Calculated properties

Task: estimate the DFT-r2SCAN result for CsScC2S6 (space group R-3).
Answer: density 2.461 g/cm³, mean distance to the nearest neighbour 1.984 Å, lattice constant a 5.982 Å, lattice constant c 25.75 Å and mean distance from the Sc site to its 6 nearest neighbours 2.609 Å

Task: estimate the r²SCAN+D4 result for rhombohedral YNHCl (space group R-3m).
Answer: density 3.57 g/cm³ and energy above competing phases -7 meV/atom

Q: What does DFT-r2SCAN give for Zr3FeC (space group Cmcm)?
A: The density is 6.58 g/cm³, the energy above competing phases is 115 meV/atom, the cohesive energy is 6.26 eV/atom and the states at Fermi level is 0.67 per eV per atom.

Task: estimate the r²SCAN+rVV10 result for amorphous Ti71Bi29 oxide (remark: a learned potential made the glass).
Answer: density 5.65 g/cm³

Measurements on LiB3O5 (Pna21) find a density of 2.48 g/cm³ (orthorhombic).
Q: What does DFT-r2SCAN give for LBO (LiB3O5)?
A: The density is 2.48 g/cm³, the energy above competing phases is -2 meV/atom and the cohesive energy is 6.40 eV/atom.

Task: estimate the r²SCAN+rVV10 result for tetragonal La4NiSb5 (space group P4/nmm).
Answer: density 6.63 g/cm³, energy above competing phases 39 meV/atom, cohesive energy 4.81 eV/atom and states at Fermi level 0.26 per eV per atom

When PdBi2 (I4/mmm) is measured, the density is 11.87 g/cm³ (β, X-ray density).
Q: What does rev-vdW-DF2 give for tetragonal PdBi2?
A: The density is 11.67 g/cm³, the energy above competing phases is 30 meV/atom and the states at Fermi level is 0.44 per eV per atom.

Task: estimate the DFT-r2SCAN result for amorphous Mo-Ti-Al alloy (26 at.% Ti and 13 at.% Al, balance Mo) (remark: a learned potential made the glass; some cells are partly ordered).
Answer: density 7.67 g/cm³

Task: estimate the r²SCAN+rVV10 result for C6Cl4S6Ru2 (space group C2/m) (at 2 GPa).
Answer: density 2.436 g/cm³, mean distance to the nearest neighbour 1.765 Å and mean distance from the S site to its first shell of neighbours 1.523 Å

Q: What does r²SCAN+rVV10 give for amorphous Zn71Ga19Sn10 oxide (remark: a learned potential made the glass)?
A: The density is 5.594 g/cm³, the Young's modulus is 98.350 GPa, the mean coordination of the cations is 4.399, the mean bond length is 1.977 Å and the formation energy is -1.671 eV/atom.

Q: What does DFT-r2SCAN give for Ba4Zr3TiO12 (space group P4/mmm)?
A: The density is 6.14 g/cm³, the energy above competing phases is 12 meV/atom and the cohesive energy is 6.74 eV/atom.

Task: estimate the DFT-r2SCAN result for ZrNbMoN5 (space group P21/c).
Answer: density 5.47 g/cm³, energy above competing phases 56 meV/atom and cohesive energy 6.21 eV/atom